Computed values

Calculations on Sr3Al (space group Cmcm) with r2SCAN yield an energy above hull of 47 meV/atom, a cohesive energy of 2.33 eV/atom, a states at Fermi level of 0.55 per eV per atom, an unenhanced Sommerfeld coefficient of 5.24 mJ/(mol K²) and a density of 2.74 g/cm³. Calculations on Sc3Mg2Pd3 (space group P6_3/mcm) with r2SCAN yield an energy above hull of 1 meV/atom, a cohesive energy of 4.17 eV/atom, a states at Fermi level of 0.84 per eV per atom, an unenhanced Sommerfeld coefficient of 15.84 mJ/(mol K²) and a density of 5.56 g/cm³.